{"compound": "CoMoIrRh", "space_group": "Pmmm, no. 47", "method": "r2SCAN meta-GGA", "volume per atom [Å3/atom]": 13.3}